{"compound": "Ca4As2O", "space_group": "I-42d", "system": "carriers: holes", "method": "HSE06 with spin-orbit coupling where it matters, averaged at 300 K, over all directions", "average effective mass of holes with the HSE06 hybrid functional [m_0]": 1.10}
{"compound": "β-magnesium diphosphate", "method": "HSE06 with spin-orbit coupling where it matters, averaged at 300 K, over all directions", "average effective mass of holes with the HSE06 hybrid functional [m_0]": 2.50}